Calculated properties

RbDyO2(10-11)/ZnSe(110) interface / r²SCAN+rVV10 / interface separation energy 0.77 J/m² / shortest interatomic distance across the interface 1.88 Å / interfacial dipole -2.87 eV
InGaAs2(100) [zincblende (110)]/Ba3MgNb2O9(11-20) interface / r²SCAN+rVV10 / interface separation energy 0.937 J/m² / shortest interatomic distance across the interface 2.18 Å / interfacial dipole 1.06 eV